indium monoarsenide (InAs), Be_In defect by hybrid DFT (HSE06) => ε(0/−) − Ev 0.02 eV, Ec − ε(0/−) 0.40 eV